Computed values

r2SCAN gives ZrNiRhAl in F-43m a cell volume V of 239.5 Å³ and a number of atoms in the cell of 16.

r2SCAN+rVV10 predicts that bismuth tungstate (Bi₂WO₆) in No. 12 has a volume of the conventional unit cell (Z = 4) of 491.8 Å³.

HSEsol gives CsNiCl3-type cesium cadmium bromide a unit cell volume (10 atoms) of 341.8 Å³.

PBE predicts that LiZn₄PBi₂ in No. 123 has a volume of the unit cell (8 atoms) of 225.7 Å³.

r2SCAN+rVV10 gives chalcopyrite silver aluminum selenide in No. 122 a volume of the unit cell (16 atoms) of 388.3 Å³ and a volume per atom of 24.27 Å³.

PBEsol gives TiHfCN in No. 123 a volume of the conventional unit cell (Z = 1) of 43.07 Å³ and a volume per atom of 10.77 Å³.

r2SCAN+rVV10 predicts that KSrBiCl6 in P-31c has a unit cell volume (Z = 2) of 586.3 Å³.

HSE06 predicts that lithium nitrate (LiNO₃) in No. 167 has a cell volume (hexagonal axes) of 291.6 Å³ and a number of atoms in the cell of 30.

r2SCAN gives Nb₂Zr₃Ge₃B in No. 63 a unit cell volume (Z = 4) of 607.0 Å³.

PBEsol gives SrNiRuGe2 in F222 (remark: doubtful: it relaxed to a cell whose proportions differ from the given one's by over 8%) a unit-cell volume (20 atoms) of 359.4 Å³ and a volume per atom of 17.97 Å³.

r2SCAN predicts that SnTiS₂ in No. 166 has a cell volume V (hexagonal axes) of 255.6 Å³, a number of formula units Z of 3 and a volume per atom of 21.30 Å³.

MACE-MPA-0 (machine-learned potential) gives Zn₉Zr₂Y in No. 166 a unit cell volume (hexagonal axes) of 609.8 Å³ and a number of formula units Z of 3.

r2SCAN predicts that Zn₃CrTi₄ in No. 123 has a cell volume V (Z = 1) of 121.4 Å³.

SOGGA predicts that HfZrNbVN4 in P1 has a unit cell volume (16 atoms) of 169.9 Å³.

CHGNet 0.3.0 (machine-learned potential) gives cesium silver antimony iodide (Cs₂AgSbI₆) in No. 225 a volume of the conventional unit cell (Z = 4) of 1792 Å³.

r2SCAN gives MnV2Mo in Immm a volume of the conventional unit cell (8 atoms) of 104.7 Å³.